Q: What does DFT (r2SCAN) give for Ba₂OsH₆ (Fm3̄m, no. 225)?
A: The unit cell volume is 523.1 Å³ and the number of formula units Z is 4.

Task: estimate the DFT (PBE) result for ordered ZnTe₀.₅S₀.₅ (P4̄m2, no. 115).
Answer: conventional cell volume 97.50 Å³, number of atoms in the cell 4 and volume per atom 24.38 Å³

Task: estimate the DFT (r2SCAN) result for Ba₂La(CO₃)₃F (P2₁/m, no. 11).
Answer: cell volume (32 atoms) 436.8 Å³

Task: estimate the DFT (r2SCAN) result for CsSrH₃ (Pm3̄m, no. 221).
Answer: volume of the unit cell (5 atoms) 115.1 Å³

Task: estimate the SevenNet-l3i5 (machine-learned potential) result for YNi₄P₂ (P4₂/mnm, no. 136).
Answer: cell volume 181.3 Å³, number of formula units Z 2 and volume per atom 12.95 Å³

Q: What does GFN1-xTB (tight binding) give for Sn7Si (I-42m) (remark: doubtful)?
A: The volume of the conventional unit cell (16 atoms) is 337.7 Å³.

Q: What does DFT (PBEsol) give for Ca3La3As2PS3 (Cm)?
A: The unit cell volume is 613.4 Å³ and the number of atoms in the cell is 24.

Q: What does PBE+U give for Cs2Mn2Sb2O7 (Imm2)?
A: The unit cell volume is 601.1 Å³ and the number of atoms in the cell is 26.

Task: estimate the DFT (PBE) result for LaFePtSn₂ (I4̄m2, no. 119).
Answer: volume of the conventional unit cell 229.2 Å³ and number of formula units Z 2

Task: estimate the EAM (force field) result for Ti₂Pd₃ (C2/m, no. 12).
Answer: unit cell volume 162.7 Å³ and number of formula units Z 2

Task: estimate the MACE-MPA-0 (machine-learned potential) result for LaIr₂O₆ (P3̄1m, no. 162).
Answer: unit cell volume (9 atoms) 125.6 Å³

Task: estimate the B3LYP result for Ca₃TbAlTi₃O₁₂ (Pc, no. 7).
Answer: cell volume (40 atoms) 444.8 Å³

Task: estimate the MS2 result for Mg₂TlCd (F4̄3m, no. 216).
Answer: unit cell volume (Z = 4) 366.9 Å³ and volume per atom 22.93 Å³

Task: estimate the r²SCAN+rVV10 result for InS (P4₁22, no. 91).
Answer: unit cell volume (16 atoms) 360.3 Å³

Task: estimate the PET-OMAD-S (machine-learned potential) result for YCs₂BiSeS₃ (Pm, no. 6).
Answer: unit cell volume (8 atoms) 236.6 Å³ and volume per atom 29.57 Å³

Task: estimate the PET-OMat-S (machine-learned potential) result for ZnGa₂PbN₄ (Pmm2, no. 25).
Answer: volume of the conventional unit cell (Z = 1) 107.3 Å³

Q: What does DFT (PBEsol) give for ScZrTi2Sb2 (I4mm)?
A: The unit cell volume is 240.9 Å³ and the number of formula units Z is 2.

Task: estimate the LAK result for MgCu2-type GdAl₂.
Answer: unit cell volume 499.4 Å³ and number of atoms in the cell 24

Q: What does DFT (r2SCAN) give for Er₂Rh₃Ge (R3̄m, no. 166)?
A: The conventional cell volume (hexagonal axes) is 310.9 Å³ and the number of atoms in the cell is 18.

Task: estimate the DFT (r2SCAN) result for YNi₂Ge (R3̄m, no. 166).
Answer: volume of the unit cell (hexagonal axes) 197.9 Å³ and number of atoms in the cell 12

Q: What does DFT (r2SCAN) give for YNbO₄ (Cmmm, no. 65)?
A: The unit cell volume is 159.0 Å³ and the number of formula units Z is 2.

Q: What does PET-OMAD-S (machine-learned potential) give for InAsO₄ (I4₁/amd, no. 141)?
A: The conventional cell volume is 296.6 Å³ and the number of atoms in the cell is 24.

Q: What does hybrid DFT (HSE06) give for Mo3Rh (Immm)?
A: The unit cell volume is 120.0 Å³, the number of atoms in the cell is 8 and the volume per atom is 15.00 Å³.

Task: estimate the hybrid DFT (HSE06) result for Ta₂Ru₂SiGe (Pm, no. 6).
Answer: conventional cell volume (6 atoms) 89.97 Å³

Q: What does vdW-DF2 give for Rb2K2OBr2 (I4/mmm)?
A: The conventional cell volume is 486.6 Å³ and the number of atoms in the cell is 14.

Q: What does DFT (PBE) give for Mg₂SSe (Cm, no. 8)?
A: The unit cell volume is 597.5 Å³ and the number of formula units Z is 6.

Q: What does DFT (PBEsol) give for NaCl-type GaAs?
A: The conventional cell volume (Z = 4) is 152.4 Å³.

Q: What does hybrid DFT (HSE06) give for TaNb₂N₃ (P6̄2c, no. 190)?
A: The cell volume V (Z = 2) is 134.9 Å³.

Task: estimate the DFT (PBE) result for rhombohedral LaAlO3 (R-3c).
Answer: cell volume V (hexagonal axes, 30 atoms) 334.4 Å³

Q: What does DFT (r2SCAN) give for Cd₂ZnS₃ (Imm2, no. 44)?
A: The cell volume (12 atoms) is 278.9 Å³.

Task: estimate the WC result for ScTa₄Fe₅ (P4/mmm, no. 123).
Answer: cell volume (Z = 1) 141.2 Å³

Task: estimate the DFT (r2SCAN) result for NaSb (P4/mmm, no. 123).
Answer: volume of the unit cell (Z = 1) 51.30 Å³